DFT results

Task: estimate the r²SCAN+rVV10 result for Rb2CdUTe4 (P2/m, monoclinic).
Answer: calculated whole band gap of the insulating spin 1.45 eV

Task: estimate the DFT-r2SCAN result for Ac5Pd2O12 (C2/m, monoclinic).
Answer: calculated whole band gap of the insulating spin 1.47 eV

Task: estimate the DFT-r2SCAN result for YPtCrO6 (P-31c, trigonal).
Answer: calculated whole band gap of the insulating spin 1.99 eV

Task: estimate the DFT-r2SCAN result for Mg3TcN4 (Pmn21, orthorhombic).
Answer: calculated whole band gap of the insulating spin 2.90 eV